Q: What does MACE-MPA-0 (machine-learned potential) give for Co4 Mo1 Ti5 [P4/mmm]?
A: The unit cell volume (Z = 1) is 137.3 Å³.

Task: estimate the r2SCAN+U result for Al1 In1 Mo1 O6 [P321].
Answer: unit cell volume (Z = 3) 292.1 Å³

Q: What does r2SCAN+rVV10 give for ordered Sb$_{2}$Te$_{1.5}$S$_{1.5}$ [Pmc2$_{1}$]?
A: The volume of the unit cell (20 atoms) is 574.6 Å³.

Q: What does r2SCAN+rVV10 give for Mg2Cd3TeS4 [I-4m2]?
A: The unit cell volume is 512.6 Å³, the number of formula units Z is 2 and the volume per atom is 25.63 Å³.

Task: estimate the HSE06 result for As3 Cd2 P1 Sn2 [C2].
Answer: cell volume 441.8 Å³ and number of formula units Z 2

Task: estimate the PBE result for Ba1 Sb1 [P4$_{1}$2$_{1}$2].
Answer: volume of the conventional unit cell (Z = 8) 731.8 Å³

Task: estimate the CAM-B3LYP result for Cs1 I2 [C2/m].
Answer: unit cell volume (12 atoms) 747.1 Å³

Task: estimate the r2SCAN+U result for Al4 Mo2 O9 [C2/m].
Answer: conventional cell volume (60 atoms) 643.8 Å³

Q: What does PET-OMat-S (machine-learned potential) give for Co1 O1 P1 Si1 [Pmc2$_{1}$]?
A: The volume of the conventional unit cell is 123.8 Å³, the number of formula units Z is 2 and the volume per atom is 15.47 Å³.

Task: estimate the PET-OMat-S (machine-learned potential) result for MgZrPdIn [F-43m].
Answer: unit cell volume 314.4 Å³ and number of formula units Z 4

Q: What does SevenNet-l3i5 (machine-learned potential) give for Cu1 Gd1 O2 [R$\bar{3}$m]?
A: The unit cell volume (hexagonal axes) is 196.3 Å³ and the number of formula units Z is 3.

Task: estimate the PBE+D3(BJ) result for Hf1 Te6 V1 Zr1 [P3m1].
Answer: volume of the unit cell 239.7 Å³, number of atoms in the cell 9 and volume per atom 26.63 Å³

Task: estimate the r²SCAN result for In1 Pd2 Pt1 Tl2 [Cmmm].
Answer: unit cell volume 255.6 Å³ and number of atoms in the cell 12

Q: What does r²SCAN give for K2Pd3SnSe6 [R-3m]?
A: The unit cell volume (hexagonal axes, Z = 3) is 950.0 Å³ and the volume per atom is 26.39 Å³.

Task: estimate the HSE06 result for Sn1 V1 [Cmmm].
Answer: unit cell volume (Z = 6) 233.2 Å³

Q: What does PBEsol give for Al4B3N3As4 [R3m]?
A: The cell volume (hexagonal axes, 42 atoms) is 545.2 Å³.

Task: estimate the PBE result for NaNbO3 [R3m].
Answer: volume of the conventional unit cell (hexagonal axes, 15 atoms) 190.5 Å³ and volume per atom 12.70 Å³

Task: estimate the r2SCAN+rVV10 result for Au1 F1 Sr1 Te1 [P4/nmm].
Answer: cell volume V (Z = 2) 175.0 Å³

Task: estimate the r²SCAN result for S1 Y1 Zr1 [P4/nmm].
Answer: cell volume (6 atoms) 135.7 Å³ and volume per atom 22.62 Å³

Q: What does MS-B86bl give for Ca1 Cd1 I2 O2 Pb1 [Cm]?
A: The volume of the conventional unit cell is 372.4 Å³ and the number of formula units Z is 2.

Q: What does PET-OMat-S (machine-learned potential) give for Al1 Co2 Mo1 [Fm$\bar{3}$m]?
A: The cell volume V is 203.8 Å³ and the number of atoms in the cell is 16.

Q: What does r2SCAN+D4 give for B2 ZrIr?
A: The conventional cell volume (Z = 1) is 35.46 Å³.

Q: What does r2SCAN+rVV10 give for Ag1 Sn3 Te4 [P2/c]?
A: The unit cell volume (Z = 2) is 470.1 Å³.

Task: estimate the RPBE+D3 result for ordered InGa$_{0.5}$Al$_{0.5}$Se$_{3}$ [P$\bar{6}$m2].
Answer: cell volume 252.4 Å³ and number of atoms in the cell 10

Task: estimate the r²SCAN result for Hg1 Se2 Zn1 [R3m].
Answer: conventional cell volume (hexagonal axes) 312.3 Å³, number of formula units Z 3 and volume per atom 26.02 Å³

Task: estimate the PBEsol result for Mg1 S1 Se5 Zn5 [Pm].
Answer: cell volume V 268.6 Å³ and number of formula units Z 1

Q: What does PET-MAD-S 1.6 (machine-learned potential) give for TlAlPo2 [I4/mcm]?
A: The volume of the conventional unit cell is 555.7 Å³ and the number of formula units Z is 4.

Task: estimate the r2SCAN+rVV10 result for Sb1 Sc3 Te3 [I4$_{1}$32].
Answer: volume of the conventional unit cell (56 atoms) 1592 Å³

Q: What does PBEsol give for In4Al2As3Sb3 [C2]?
A: The volume of the conventional unit cell (Z = 2) is 698.6 Å³.

Task: estimate the r²SCAN result for Os1 P1 Th1 [P4/nmm].
Answer: cell volume V (Z = 2) 119.3 Å³

Task: estimate the rVV10 result for B2 Ga1 N3 [R32].
Answer: volume of the unit cell (hexagonal axes) 401.3 Å³ and number of formula units Z 6

Task: estimate the PBE result for titanium(IV) oxide [P3$_{1}$21].
Answer: cell volume 180.8 Å³ and number of atoms in the cell 9